Q: What does r2SCAN+U+rVV10 give for monoclinic FeRhO6S (space group P2_1/m, #11) (remark: the magnetic order is undecided)?
A: The largest atomic moment is 3.87 μB, the magnetisation is 0.18 T, the size of the spin polarisation at Fermi level is 100 % and the lead of parallel spins over the best other order is -17 meV per magnetic atom.

Task: estimate the r2SCAN result for monoclinic FeNiLaCaO6 (space group Pc, #7).
Answer: largest atomic moment 2.76 μB, magnetisation 0.53 T and lead of parallel spins over the best other order 29 meV per magnetic atom

Q: What does r2SCAN give for TcMn2Os (space group P4/mmm)?
A: The largest atomic moment is 3.23 μB, the magnetisation is 1.11 T, the size of the spin polarisation at Fermi level is 78 % and the lead of parallel spins over the best other order is 84 meV per magnetic atom.

Task: estimate the r2SCAN result for Fe3GaSi2 (space group P6/mmm).
Answer: largest atomic moment 2.02 μB, magnetisation 0.00 T, size of the spin polarisation at Fermi level 0.00 % and lead of parallel spins over the best other order -44 meV per magnetic atom

Task: estimate the HSE06 result for cubic GdNaRb2H6 (space group Fm-3m, #225) (remark: the magnetic order is undecided).
Answer: largest atomic moment 6.85 μB, magnetisation 0.00 T and lead of parallel spins over the best other order 0.0 meV per magnetic atom

Task: estimate the r2SCAN result for trigonal Nb5Ti3S12 (space group P321, #150) (remark: the magnetic order is undecided).
Answer: largest atomic moment 0.64 μB, magnetisation 0.05 T, size of the spin polarisation at Fermi level 59 % and lead of parallel spins over the best other order 0.0 meV per magnetic atom

Q: What does r2SCAN give for orthorhombic MnGeN2 (space group Pna2_1, #33)?
A: The largest atomic moment is 3.86 μB, the magnetisation is 0.00 T and the lead of parallel spins over the best other order is -224 meV per magnetic atom.
When MnGeN2 (Pna21) is measured, the ordered moment is 3.5 μB (for Mn, 298 K).

Task: estimate the r2SCAN result for tetragonal Ir2MnTa (space group P4/mmm, #123).
Answer: largest atomic moment 3.48 μB, magnetisation 0.00 T, size of the spin polarisation at Fermi level 0.00 % and lead of parallel spins over the best other order -64 meV per magnetic atom